Calculations on LaYBi2Se4 (P4/mmm) with PET-OMat-S (machine-learned potential) yield a volume of the unit cell of 226.6 Å³, a number of atoms in the cell of 8 and a volume per atom of 28.32 Å³.